First-principles data

PET-OMat-S (machine-learned potential) predicts that SnGe2SeTe2 (#156) (remark: doubtful: it includes the strain energy of another functional's geometry) has an energy of formation of -0.2 eV/atom.

DFT-r2SCAN predicts that the (001) surface of LaNbO4 (I41/a) (ending in 2 O over LaNb, from the bulk band edges) has a surface electron affinity of 2.7 eV.

DFT-r2SCAN predicts that the (101) facet of V2CrGe (#131) (VCr termination above 2 Ge) has a work function of 3.6 eV.

r2SCAN+rVV10 shifted to the HSE06 gap gives Mg(NH3)(H5BN)2 (#14) a refractive index at long wavelengths of 1.58, an electronic permittivity of 2.50, a refractive index at 589 nm of 1.60, a birefringence at long wavelengths of 0.012, a birefringence at 589 nm of 0.013 and a Abbe number of 56.

DFT-r2SCAN predicts that KPO2NH (#148) has a vibrational free energy (50 K) of 126 meV/atom, a vibrational free energy (100 K) of 124 meV/atom, a vibrational free energy (200 K) of 115 meV/atom, a vibrational free energy (298 K) of 101 meV/atom, a vibrational free energy (600 K) of 27 meV/atom and a vibrational free energy (1000 K) of -118 meV/atom.

DFT-r2SCAN predicts that a-B24Fe76 (remark: a learned potential made the glass) has a harmonic heat capacity (100 K) of 0.231 J/(g K), a harmonic heat capacity (150 K) of 0.334 J/(g K), a harmonic heat capacity (200 K) of 0.399 J/(g K), a harmonic heat capacity (250 K) of 0.441 J/(g K), a harmonic heat capacity (300 K) of 0.469 J/(g K) and a harmonic heat capacity (400 K) of 0.501 J/(g K).

DFT-r2SCAN predicts that Cs2ReO2F4 (C2/m) has a sizes of spin moments (with spin-orbit coupling, Re) of 0.42 μB and a net spin moment (with spin-orbit coupling) of 0.98 μB per formula unit.

HISS predicts that N substituting for P in a sheet of P2WO8 (1 in 6) (remark: doubtful) has an electron affinity of 8.3 eV.

DFT-r2SCAN gives TiSe (Pnma) a net moment of 0.0 μB/atom.

r2SCAN+rVV10 and r2SCAN predicts that Mg2CdSe3 (#9) has a largest longitudinal e of 0.28 C/m², a largest longitudinal d of 5.8 pC/N, a largest shear d of 10.1 pC/N, a size of hydrostatic d of 0.0 pC/N, a largest longitudinal g of 84.6 mV m/N and a largest thickness coupling k2 of 1.4 %.

DFT-r2SCAN predicts that Zr2MnGa8 (#123) has a bulk modulus of 99 GPa.

DFT-HSE06 gives TaIr (#221) (remark: doubtful: it includes the strain energy of another functional's geometry) an energy of formation of -0.3 eV/atom.

r2SCAN+rVV10 gives Sb10S3 (R-3m) a calculated band gap with spin-orbit coupling of 0.00 eV.

r2SCAN+U gives CaLaFeSnO6 (#7) a lowest optical vibration at Γ of 96 cm⁻¹.

r2SCAN+U predicts that FeP3O11 (#15) (temp. 600 K) has a cubic forces at classical thermal displacements percent of harmonic of 19, a four phonon percent of heat carrying phonons scattering of 32 and a tunnelling percent of conductivity of 34.

DFT-r2SCAN gives SrMg2V2O8 (#110) a largest longitudinal e of 0.61 C/m², a largest longitudinal d of 4.1 pC/N, a largest shear d of 4.5 pC/N, a size of hydrostatic d of 4.4 pC/N, a largest longitudinal g of 34.1 mV m/N and a largest thickness coupling k2 of 2.1 %.

DFT-r2SCAN gives LaAu3Ga2 (C2/m) a states at the Fermi level per eV per atom of its element (La 5d) of 0.75, a states at the Fermi level per eV per atom of its element (La 4f) of 0.10, a states at the Fermi level per eV per atom of its element (Au 5d) of 0.10, a states at the Fermi level per eV per atom of its element (Ga 4s) of 0.051 and a states at the Fermi level per eV per atom of its element (Ga 4p) of 0.50.

DFT-HSE06 predicts that an I dopant on a Te site in CrPd5Te (#123) (sublattice concentration 1/4) (remark: not the ground state) has a net spin moment of the cell of 15.37 μB and a largest spin moment on one atom of 3.624 μB.

sX-LDA predicts that ordered In0.5Al0.25Ga0.25Se (#1) (-1.6% equibiaxial strain in (001)) has a calculated smallest direct gap of 1.013 eV.

r2SCAN+SOC predicts that Ga2Te2Se (#44) has a valence spin splitting of 10 meV, a valence spin splitting coefficient α of 0.49 eV Å and a conduction spin splitting of 7 meV.

rVV10 predicts that Ag2LaSbTe3S (Pm) has a volume of 29 Å³/atom.

HSE06+SOC gives electrons in MgF2 (#205) a Seebeck coefficient at 600 K (doping 1e+18 per cm³) of -496 μV/K, a Seebeck coefficient at 600 K (doping 1e+19 per cm³) of -300 μV/K and a Seebeck coefficient at 600 K (doping 1e+20 per cm³) of -126 μV/K.

r2SCAN+SOC gives half-Heusler LiZnAs (#216) a valence split off energy of 0.28 eV, a valence spin splitting of 0.00 meV and a conduction spin splitting of 0.00 meV.

r2SCAN with HSE06 band edges predicts that H at an interstitial site in NaPbB5O9 (#14) (defect formation energy minimized over growth conditions) has a formation energy with Fermi level at valence band top (charge +1) of -1.90 eV, a formation energy with Fermi level at valence band top (charge 0) of 2.83 eV and a formation energy with Fermi level at valence band top (charge -1) of 5.64 eV.